Computed values

Compound	Symmetry	Functional	Remark	Result
NiAsP	Pmn21, orthorhombic	r2SCAN	-	cell volume V 89.88 Å³; number of atoms in the cell 6; volume per atom 14.98 Å³
Sr2HfNbO6	P4/mmm	PBEsol	-	cell volume V 133.9 Å³; number of formula units Z 1
NiCo2TeO6	R-3, rhombohedral	r2SCAN+U	-	cell volume V (hexagonal axes) 327.9 Å³; number of formula units Z 3
Al2InN3	Immm	PET-OMat-S+D3(BJ) (machine-learned potential)	-	cell volume V 117.6 Å³; number of formula units Z 2
UCoGe	Pnma, orthorhombic	r2SCAN	-	cell volume V (Z = 4) 211.6 Å³
TaCu3	P4/mmm, tetragonal	HSE06	-	cell volume V (4 atoms) 55.41 Å³
Li4TbDy3Te8	R-3m, rhombohedral	r2SCAN+rVV10	-	cell volume V (hexagonal axes, 48 atoms) 1360 Å³
C8H2N10O9	Fdd2, orthorhombic	r2SCAN+rVV10	-	cell volume V 2638 Å³; number of atoms in the cell 232; volume per atom 11.37 Å³
HfSnO4	Cmmm, orthorhombic	SevenNet-l3i5 (machine-learned potential)	-	cell volume V 152.5 Å³; number of formula units Z 2
Ba2GeTe2F2	P-4m2, tetragonal	r2SCAN	-	cell volume V (Z = 1) 205.6 Å³
Na2ZnSnSe4	I-42m	PBEsol	-	cell volume V (16 atoms) 375.0 Å³
CoZn5	Cmmm, orthorhombic	r2SCAN	-	cell volume V 157.2 Å³; number of atoms in the cell 12
Ga4Al4Te3SeS4	P3m1, trigonal	SevenNet-0+D3(BJ) (machine-learned potential)	-	cell volume V 389.5 Å³; number of formula units Z 1
SrZn2CdGa	I4mm, tetragonal	PET-MAD-S 1.6 (machine-learned potential)	-	cell volume V 217.9 Å³; number of atoms in the cell 10
InAl4N5	R3m, rhombohedral	SevenNet-0 (machine-learned potential)	-	cell volume V (hexagonal axes) 350.3 Å³; number of formula units Z 3
RuCoPtSi6	Imm2	r2SCAN	doubtful: it relaxed to a cell whose proportions differ from the given one's by over 8%	cell volume V (18 atoms) 254.8 Å³
half-Heusler GdNiBi	-	MACE-MPA-0 (machine-learned potential)	-	cell volume V (Z = 4) 279.4 Å³
TaVAsP	Imm2, orthorhombic	r2SCAN	-	cell volume V 122.5 Å³; number of atoms in the cell 8
Cs3AgCa2Cl9	P-3m1, trigonal	r2SCAN+rVV10	-	cell volume V (15 atoms) 445.5 Å³
Ca3Hg5Fe2O10	Cm, monoclinic	r2SCAN+U	-	cell volume V 633.2 Å³; number of atoms in the cell 40
TiAg2In4	P4/mmm, tetragonal	PET-MAD-S 1.6 (machine-learned potential)	-	cell volume V 148.6 Å³; number of atoms in the cell 7
Cu6Cd5PdAl6S18	Cm	r2SCANh	-	cell volume V (72 atoms) 1460 Å³
LiGa2SbTe2	I-4m2	r2SCAN+rVV10	-	cell volume V (12 atoms) 348.1 Å³
CuPtO2	Pmmm	r2SCAN	-	cell volume V 47.60 Å³; number of formula units Z 1